Simulation summary

wurtzite-derived Mg2SbN3 [Cmc21] by GW (G₀W₀@PBEsol) -> theoretical lowest direct bandgap 2.653 eV
LiYRhSb [No. 216] by LDA -> theoretical lowest direct bandgap 1.041 eV
Ag₂S₃(100) [No. 43], 12.0 Å film by r2SCAN -> theoretical lowest direct bandgap 1.296 eV
CsAsH₂ [No. 8] by HSE06@PBE -> theoretical lowest direct bandgap 2.414 eV
ordered BeCdS₀.₅Te₁.₅ [No. 25] by AM05 -> theoretical lowest direct bandgap 1.101 eV
Hg₄BeS₄Se [No. 160] by r2SCAN -> theoretical lowest direct bandgap 0.208 eV
AuPO₂ [No. 6] by B3PW91 -> theoretical lowest direct bandgap 2.415 eV
calcium dioxide [No. 63] by TM (remark: doubtful: it relaxed to a cell whose proportions differ from the given one's by over 8%) -> theoretical lowest direct bandgap 2.872 eV